Simulation summary

- Mo2TiSi2C5 (space group P3m1): DFT-LDA (remark: doubtful: it includes the strain energy of another functional's geometry) formation enthalpy 0.1 eV per atom
- WV3N4 (space group P-6m2): DFT (r2SCAN) magnetic moment per atom 0.0 μB per atom
- SnTiF6 (space group C2/c): DFT (r2SCAN) bulk modulus divided by modulus of rigidity 1.02, vl 3.03 km/s, vt 1.98 km/s, Debye velocity 2.17 km/s, T_Debye 263 K, minimum lattice thermal conductivity 0.65 W m-1 K-1
- InAlCdS2Te2 (space group C2): DFT (PBEsol) formation enthalpy -0.6 eV per atom
- Mg4La3Sr (space group Pmmm): DFT (r2SCAN) reflectance (λ = 450 nm) 51 %, reflectance (λ = 550 nm) 57 %, reflectance (λ = 633 nm) 59 %, reflectance (λ = 650 nm) 59 %
- ZnO(10-10) (P63mc)/Na2HgO2(001) (I4/mmm) interface: r²SCAN+rVV10 work of separation 0.840 J/m2, d_min (film–substrate) 2.07 Å, interface dipole 2.60 eV
- CuC10N2H6I4Cl2 (space group P-1): r²SCAN+rVV10 45 component of the elastic stiffness tensor in Voigt notation -2.9 GPa, 46 component of the elastic stiffness tensor in Voigt notation -3.6 GPa, 56 component of the elastic stiffness tensor in Voigt notation 2.9 GPa
- Ca3Ge2As4 (space group P21/c), Se_As, site 4e at 0.0 0.56 0.75: r²SCAN with HSE06 band edges (remark: further charges may be stable) (-/+) CTL above the VBM 1.02 eV, (-/+) CTL below the CBM 0.20 eV